Simulation summary

According to r²SCAN+rVV10, La2SnO5 (P63/mmc) has a unit cell volume (Z = 2) of 269.1 Å³.
According to r²SCAN, Y3Al4Si2 (P-62m) has a unit cell volume (Z = 1) of 178.6 Å³.
According to PET-OMAD-S (machine-learned potential), TiV2Rh9 (P-3m1) has a volume of the unit cell (Z = 1) of 160.3 Å³.
At the r²SCAN level, Sc3Rh4Cu (P4/mmm) shows a volume of the unit cell (8 atoms) of 123.5 Å³.
At the r²SCAN+rVV10 level, BiSbSe2S (Pnma) shows a cell volume V (20 atoms) of 545.2 Å³.
According to r²SCAN, MgNiP (Pnma) has a conventional cell volume (12 atoms) of 161.2 Å³.
According to GGA-PBEsol, β-LiAsSe2 has a volume of the unit cell (16 atoms) of 330.9 Å³ and a volume per atom of 20.68 Å³.
According to r²SCAN, CaMn2As2 (P-3m1) has a unit cell volume of 107.7 Å³ and a number of atoms in the cell of 5.
According to SCAN+rVV10, Nb3Ta2Mo (Amm2) has a unit cell volume (12 atoms) of 206.5 Å³ and a volume per atom of 17.21 Å³.
At the r²SCAN+rVV10 level, Ba3Mn4Zn4As4Te5 (I-4m2) shows a cell volume of 1095 Å³, a number of formula units Z of 2 and a volume per atom of 27.37 Å³.
At the GGA-PBEsol level, L11 CoPt shows a volume of the unit cell (hexagonal axes, Z = 3) of 78.35 Å³.
According to r²SCAN, CrPdAs (P-62m) has a volume of the unit cell of 140.2 Å³, a number of atoms in the cell of 9 and a volume per atom of 15.57 Å³.
According to r²SCAN, monazite-type CaSO4 (P21/c) has a unit cell volume of 284.9 Å³ and a number of formula units Z of 4.
At the r²SCAN level, V4CrFe (C2/m) shows a volume of the unit cell (Z = 2) of 149.9 Å³.
At the GGA-PBE level, MnIrB4 (Pmm2) shows a volume of the unit cell of 51.79 Å³, a number of atoms in the cell of 6 and a volume per atom of 8.632 Å³.
According to GGA-PBE, Mg2(H2PO2)3(OH) (C2) has a unit-cell volume of 612.6 Å³, a number of formula units Z of 2 and a volume per atom of 16.12 Å³.
According to r²SCAN+D3(BJ), HgF (Fm-3m) has a volume of the unit cell (8 atoms) of 139.1 Å³.
According to PET-OMAD-S+D3(BJ) (machine-learned potential), AgCdGaTe3 (Cc) has a cell volume V of 726.3 Å³ and a number of atoms in the cell of 24.
At the GGA-PBEsol level, Cd6Se5S (P31m) shows a unit-cell volume (Z = 1) of 330.3 Å³ and a volume per atom of 27.53 Å³.
At the HSE06 level, BaSr2S3 (P-3m1) shows a unit cell volume (6 atoms) of 175.3 Å³.
According to r²SCAN, Rb2LiGaF6 (R-3m) has a volume of the conventional unit cell (hexagonal axes) of 838.2 Å³, a number of atoms in the cell of 60 and a volume per atom of 13.97 Å³.
According to GGA-PBE, Ca2AuAg (Fm-3m) has a unit cell volume of 398.9 Å³ and a number of formula units Z of 4.
According to r²SCAN, YHO (R-3m) has a cell volume (hexagonal axes, 18 atoms) of 227.5 Å³ and a volume per atom of 12.64 Å³.
At the LDA level, GeSiO4 (C2221) shows a cell volume V of 316.9 Å³ and a number of formula units Z of 4.
According to GGA-PBEsol, Au5In (P-62m) has a unit cell volume of 105.4 Å³ and a number of atoms in the cell of 6.
At the HSE06 level, Zr2FeSi3 (P63/mmc) shows a volume of the conventional unit cell of 172.8 Å³ and a number of formula units Z of 2.
According to PET-OMat-S (machine-learned potential), ordered Hf0.75Ti0.25N (P21/m) has a conventional cell volume of 179.7 Å³ and a number of atoms in the cell of 16.
At the MACE-MPA-0 (machine-learned potential) level, Hf6PtP2 (P-62m) shows a unit cell volume (Z = 1) of 167.3 Å³ and a volume per atom of 18.59 Å³.
According to GGA-PBEsol, K3W4O12 (Im-3m) has a cell volume V of 469.6 Å³, a number of formula units Z of 2 and a volume per atom of 12.36 Å³.
According to r²SCAN+rVV10, Cu2OCl2 (Fddd) has a conventional cell volume (Z = 8) of 680.4 Å³ and a volume per atom of 17.01 Å³.
At the r²SCAN+rVV10 level, realgar (As4S4) (P21/c) shows a cell volume of 789.8 Å³ and a number of atoms in the cell of 32.
According to HSE12s, Sc4ZrAg5 (P4/mmm) has a cell volume of 203.7 Å³, a number of formula units Z of 1 and a volume per atom of 20.37 Å³.